We ran r²SCAN+rVV10 on Fm-3m Al(111) on P63/mmc Tc(0001) and found that its W_sep is 4.76 J m⁻², its smallest cross-interface atomic separation is 2.68 angstrom and its junction contact potential is -0.692 eV.

When Fm-3m MnS(100) on Pmc21 AlGaN2(010) [wurtzite (10-10)] is calculated with r²SCAN+rVV10, the W_sep is 1.07 J m⁻², the smallest cross-interface atomic separation is 2.10 angstrom and the interfacial dipole shift is 0.01 eV.

When chalcopyrite MgGeAs2(100) on a tetragonal CdGeAs2(100) substrate, fit 2 is calculated with r²SCAN+rVV10, the W_sep is 2.37 J m⁻² and the min. cross-interface atomic distance is 2.43 angstrom.

When P42/mnm TiO2(100) on I41/a NbO2(100) is calculated with r²SCAN+rVV10, the W_sep is 1.13 J m⁻², the smallest cross-interface atomic separation is 1.97 angstrom and the interfacial dipole shift is 1.39 eV.

We ran r²SCAN+rVV10 on Fe(110) on N-ended TaN(11−21) (ε-TaN structure) and found that its W_sep is 3.38 J m⁻², its adhesion work (no more than twice the surface energy of the metal) is 3.38 J m⁻², its contact angle (CA) is 79 deg and its interfacial separation is 1.43 angstrom.

When Ag(001) on Zr-ended SrZrO3(101) (orthorhombic perovskite structure) is calculated with r²SCAN+rVV10 (remark: this method failed a lab check: a work of adhesion's change between two substrates), the W_sep is 1.10 J m⁻², the adhesion work (no more than twice the surface energy of the metal) is 1.10 J m⁻² and the contact angle (CA) is 98 deg.

When tetragonal AgIn5Se8(001) on a cubic InP(100) substrate is calculated with r²SCAN+rVV10, the W_sep is 0.874 J m⁻², the smallest cross-interface atomic separation is 2.40 angstrom and the interfacial dipole shift is -0.429 eV.

When P63/mmc V2AlC(0001) on P-6m2 ZrTe(11-20) is calculated with r²SCAN+rVV10, the W_sep is 2.90 J m⁻², the smallest cross-interface atomic separation is 2.58 angstrom and the junction contact potential is 1.18 eV.

When cubic LaMg(100) on a tetragonal TiAl3(001) substrate is calculated with r²SCAN+rVV10, the W_sep is 2.17 J m⁻², the smallest cross-interface atomic separation is 2.79 angstrom and the junction contact potential is -1.81 eV.

When InSe(0001) [P63/mmc] on a trigonal La2O2S(0001) substrate is calculated with r²SCAN+rVV10, the W_sep is 0.411 J m⁻², the smallest cross-interface atomic separation is 3.38 angstrom and the interfacial dipole shift is -0.0839 eV.

We ran r²SCAN+rVV10 on Ag(001) on La2SiO5(−101) (X1 oxyorthosilicate structure) (remark: this method failed a lab check: a work of adhesion's change between two substrates) and found that its W_sep is 0.750 J m⁻², its adhesion work (no more than twice the surface energy of the metal) is 0.748 J m⁻² and its contact angle (CA) is 115 deg.

We ran r²SCAN+rVV10 on hexagonal Ho(10-10) on a cubic ZnS(100) substrate (remark: this method failed a lab check: work of separation) and found that its W_sep is 2.81 J m⁻².